DFT results

WC run on orthorhombic Pb₂Mg₂S₃Se (Pmm2) finished: wavenumber of the lowest-lying optical phonon at the Brillouin zone centre (negative if imaginary) = -44.42 cm^-1
MACE-MPA-0 (machine-learned potential) run on orthorhombic RuNi₂Cu₂ (Imm2) finished: wavenumber of the lowest-lying optical phonon at the Brillouin zone centre (negative if imaginary) = 89.56 cm^-1
PET-MAD-S 1.6+D3(BJ) (machine-learned potential) run on monoclinic GeCl₄ (C2/c), external pressure of 3 GPa finished: wavenumber of the lowest-lying optical phonon at the Brillouin zone centre (negative if imaginary) = 58.77 cm^-1
GGA-PBEsol run on tetragonal Ru₂Al₃ (I4/mmm), uniaxial strain ε = -2% along [100] finished: wavenumber of the lowest-lying optical phonon at the Brillouin zone centre (negative if imaginary) = 146.2 cm^-1
PET-OMAD-S (machine-learned potential) run on rhombohedral La₂Ge₂Se (R-3m), external pressure of 6 GPa finished: wavenumber of the lowest-lying optical phonon at the Brillouin zone centre (negative if imaginary) = 100.1 cm^-1
HSE06+D3 run on orthorhombic H₅NBr₂ (Imm2), external pressure of 6 GPa finished: wavenumber of the lowest-lying optical phonon at the Brillouin zone centre (negative if imaginary) = 97.11 cm^-1
MACE-MPA-0 (machine-learned potential) run on tetragonal Cd₉Li (P4/mmm), same cell size and shape as Ag₉Li finished: wavenumber of the lowest-lying optical phonon at the Brillouin zone centre (negative if imaginary) = 26.11 cm^-1
HSE06 run on L12 Fe₃Ga, shear strain of +3% between the [001] and [110] directions finished: wavenumber of the lowest-lying optical phonon at the Brillouin zone centre (negative if imaginary) = 189.0 cm^-1
r²SCAN run on trigonal Sc₂O₂Te (P-3m1) finished: wavenumber of the lowest-lying optical phonon at the Brillouin zone centre (negative if imaginary) = 120.3 cm^-1
rVV10 run on monoclinic ZnAu₂F₈ (C2/m) finished: wavenumber of the lowest-lying optical phonon at the Brillouin zone centre (negative if imaginary) = 16.46 cm^-1
HSE06 run on tetragonal TaPd₂In (P4/mmm) finished: wavenumber of the lowest-lying optical phonon at the Brillouin zone centre (negative if imaginary) = 98.58 cm^-1
vdW-DF3-opt1 run on tetragonal HfS (I4₁md) finished: wavenumber of the lowest-lying optical phonon at the Brillouin zone centre (negative if imaginary) = 124.1 cm^-1
CHGNet 0.3.0 (machine-learned potential) run on cubic AlVO₄ (F-43m), biaxial ε∥ = -2%, (001) plane finished: wavenumber of the lowest-lying optical phonon at the Brillouin zone centre (negative if imaginary) = -93.52 cm^-1
LDA run on orthorhombic Cd₃Ag (Cmmm) finished: wavenumber of the lowest-lying optical phonon at the Brillouin zone centre (negative if imaginary) = 66.97 cm^-1
AM05 run on Cu7Ge (Fm-3m) finished: wavenumber of the lowest-lying optical phonon at the Brillouin zone centre (negative if imaginary) = 124.1 cm^-1
r²SCAN run on orthorhombic KNa₂CdH₅ (Immm), same cell size and shape as KNa₂MgH₅ finished: wavenumber of the lowest-lying optical phonon at the Brillouin zone centre (negative if imaginary) = 70.90 cm^-1, ⟨ε∞⟩ = 3.742, orientationally averaged refractive index in the long-wavelength limit = 1.934